| crystal | space group | functional | magnetic moment [μB/formula unit] |
|---|---|---|---|
| Hg2(S3)(SO4) | P-1, no. 2 | r2SCAN+rVV10 | 0.00 |